MnFeNi2B3 in Pnma
functional: r2SCAN, harmonic
r2SCAN first phonon gap ω_top/ω_bottom (no gap = 1): 1.2
phonon zero-point energy computed with the r2SCAN functional: 67.6 meV/atom
r2SCAN vibrational entropy at 298 K: 126.7 J/(mol K)
harmonic vibrational heat capacity per unit volume at 298 K calculated with r2SCAN: 3.68 MJ/(m³·K)

Cu2 Ni5 Ta1 in No. 139
functional: r2SCAN, harmonic
r2SCAN first phonon gap ω_top/ω_bottom (no gap = 1): 1
phonon zero-point energy computed with the r2SCAN functional: 35.0 meV/atom
r2SCAN vibrational entropy at 298 K: 236.0 J/(mol K)

CoSn3F3 in Im-3, element: Sn
functional: r2SCAN+rVV10, harmonic
r2SCAN first phonon gap ω_top/ω_bottom (no gap = 1): 1.02
phonon zero-point energy computed with the r2SCAN functional: 32.8 meV/atom
r2SCAN vibrational entropy at 298 K: 233.1 J/(mol K)
centroid of the Sn-projected phonon DOS calculated with r2SCAN: 136 cm^-1
⟨F⟩_Sn (r²SCAN): 161 N/m
1D u_rms(Sn) at 0 K (r2SCAN): 0.0367 Å

Al2 Ga1 N3 in No. 8
functional: r2SCAN, harmonic
r2SCAN first phonon gap ω_top/ω_bottom (no gap = 1): 1.05
phonon zero-point energy computed with the r2SCAN functional: 91.8 meV/atom
r2SCAN vibrational entropy at 298 K: 71.4 J/(mol K)

Ba1 Hg1 O2 in No. 166
functional: r2SCAN, harmonic
r2SCAN first phonon gap ω_top/ω_bottom (no gap = 1): 1.11
phonon zero-point energy computed with the r2SCAN functional: 41.3 meV/atom
r2SCAN vibrational entropy at 298 K: 140.4 J/(mol K)

B3 N6 Na1 Ra4 in No. 229
functional: r2SCAN, harmonic
r2SCAN first phonon gap ω_top/ω_bottom (no gap = 1): 1.81
phonon zero-point energy computed with the r2SCAN functional: 70.8 meV/atom
r2SCAN vibrational entropy at 298 K: 409 J/(mol K)

spinel ZnIn2O4 in Fd-3m, element: Zn
functional: r2SCAN, harmonic
r2SCAN first phonon gap ω_top/ω_bottom (no gap = 1): 1.1
phonon zero-point energy computed with the r2SCAN functional: 59.6 meV/atom
r2SCAN vibrational entropy at 298 K: 146.3 J/(mol K)
centroid of the Zn-projected phonon DOS calculated with r2SCAN: 168 cm^-1
⟨F⟩_Zn (r²SCAN): 125 N/m
1D u_rms(Zn) at 0 K (r2SCAN): 0.0417 Å

Al1 B6 Nb2 in No. 191
functional: r2SCAN, harmonic
r2SCAN first phonon gap ω_top/ω_bottom (no gap = 1): 1.03
phonon zero-point energy computed with the r2SCAN functional: 92.5 meV/atom
r2SCAN vibrational entropy at 298 K: 113.4 J/(mol K)

Al5 B6 Co1 O18 in No. 147
functional: r2SCAN, harmonic
r2SCAN first phonon gap ω_top/ω_bottom (no gap = 1): 1.08
phonon zero-point energy computed with the r2SCAN functional: 114.1 meV/atom
r2SCAN vibrational entropy at 298 K: 276 J/(mol K)

P1 S2 in No. 164
functional: r2SCAN+rVV10, harmonic
r2SCAN first phonon gap ω_top/ω_bottom (no gap = 1): 1
phonon zero-point energy computed with the r2SCAN functional: 45.0 meV/atom
r2SCAN vibrational entropy at 298 K: 75.0 J/(mol K)

Cu2 K1 Se4 V1 in No. 40
functional: r2SCAN, harmonic
r2SCAN first phonon gap ω_top/ω_bottom (no gap = 1): 1.05
phonon zero-point energy computed with the r2SCAN functional: 29.1 meV/atom
r2SCAN vibrational entropy at 298 K: 307.2 J/(mol K)

NdPaO4 in I41/amd
functional: r2SCAN, harmonic
r2SCAN first phonon gap ω_top/ω_bottom (no gap = 1): 1.02
phonon zero-point energy computed with the r2SCAN functional: 58.7 meV/atom
r2SCAN vibrational entropy at 298 K: 128.4 J/(mol K)

In1 K1 Te2 in No. 140
functional: r2SCAN+rVV10, harmonic
r2SCAN first phonon gap ω_top/ω_bottom (no gap = 1): 1
phonon zero-point energy computed with the r2SCAN functional: 18.6 meV/atom
r2SCAN vibrational entropy at 298 K: 185.6 J/(mol K)

B2 MgAg in No. 221
functional: r2SCAN, harmonic
r2SCAN first phonon gap ω_top/ω_bottom (no gap = 1): 1.92
phonon zero-point energy computed with the r2SCAN functional: 27.7 meV/atom
r2SCAN vibrational entropy at 298 K: 75.8 J/(mol K)

B6 C1 Li1 in No. 71
functional: r2SCAN, harmonic
r2SCAN first phonon gap ω_top/ω_bottom (no gap = 1): 1.04
phonon zero-point energy computed with the r2SCAN functional: 128.8 meV/atom
r2SCAN vibrational entropy at 298 K: 51.2 J/(mol K)

Al2 Mg1 N4 Si1 in No. 31
functional: r2SCAN, harmonic
r2SCAN first phonon gap ω_top/ω_bottom (no gap = 1): 1
phonon zero-point energy computed with the r2SCAN functional: 98.9 meV/atom
r2SCAN vibrational entropy at 298 K: 82.4 J/(mol K)

Al2 Ca1 O4 in No. 227
functional: r2SCAN, harmonic
r2SCAN first phonon gap ω_top/ω_bottom (no gap = 1): 1.01
phonon zero-point energy computed with the r2SCAN functional: 77.9 meV/atom
r2SCAN vibrational entropy at 298 K: 101.5 J/(mol K)
measured: Al2 Ca1 O4 (P21/c): standard entropy = 114 J/(mol K) (298 K)

Li1 O6 Sb1 Te1 in No. 163, element: Li
functional: r2SCAN, harmonic
r2SCAN first phonon gap ω_top/ω_bottom (no gap = 1): 1.2
phonon zero-point energy computed with the r2SCAN functional: 73.6 meV/atom
r2SCAN vibrational entropy at 298 K: 161.1 J/(mol K)
centroid of the Li-projected phonon DOS calculated with r2SCAN: 183 cm^-1
⟨F⟩_Li (r²SCAN): 16 N/m
1D u_rms(Li) at 0 K (r2SCAN): 0.1203 Å

Sc2GaAl5 in P4/mmm, element: Ga
functional: r2SCAN, harmonic
r2SCAN first phonon gap ω_top/ω_bottom (no gap = 1): 1
phonon zero-point energy computed with the r2SCAN functional: 43.5 meV/atom
r2SCAN vibrational entropy at 298 K: 196.8 J/(mol K)
centroid of the Ga-projected phonon DOS calculated with r2SCAN: 139 cm^-1
⟨F⟩_Ga (r²SCAN): 86 N/m
1D u_rms(Ga) at 0 K (r2SCAN): 0.0432 Å

Ca1 Pt1 Sb1 Sr2 Te2 in No. 194
functional: r2SCAN, harmonic
r2SCAN first phonon gap ω_top/ω_bottom (no gap = 1): 1
phonon zero-point energy computed with the r2SCAN functional: 19.6 meV/atom
r2SCAN vibrational entropy at 298 K: 313.6 J/(mol K)

B6 Na1 in No. 221
functional: r2SCAN, harmonic
r2SCAN first phonon gap ω_top/ω_bottom (no gap = 1): 1.05
phonon zero-point energy computed with the r2SCAN functional: 104.2 meV/atom
r2SCAN vibrational entropy at 298 K: 86.8 J/(mol K)

rocksalt BaO
functional: r2SCAN, harmonic
r2SCAN first phonon gap ω_top/ω_bottom (no gap = 1): 1
phonon zero-point energy computed with the r2SCAN functional: 29.5 meV/atom
r2SCAN vibrational entropy at 298 K: 72.6 J/(mol K)
measured: standard entropy = 70.2 J/(mol K) (298 K)

Al1 Bi1 O3 in No. 19
functional: r2SCAN, harmonic
r2SCAN first phonon gap ω_top/ω_bottom (no gap = 1): 1.05
phonon zero-point energy computed with the r2SCAN functional: 69.6 meV/atom
r2SCAN vibrational entropy at 298 K: 107.0 J/(mol K)

A-type Dy2O3
functional: r2SCAN, harmonic
r2SCAN first phonon gap ω_top/ω_bottom (no gap = 1): 1
phonon zero-point energy computed with the r2SCAN functional: 56.2 meV/atom
r2SCAN vibrational entropy at 298 K: 117.5 J/(mol K)
measured: Dy2O3 (C-type, Ia-3): standard entropy = 149.8 J/(mol K) (298.15 K)